First-principles data

r2SCAN+rVV10 run on C16H6F10N2 (P-1) finished: mean Bader charge (C) = 0.55 e, mean Bader charge (H) = 0.07 e, mean Bader charge (N) = -1.25 e, mean Bader charge (F) = -0.67 e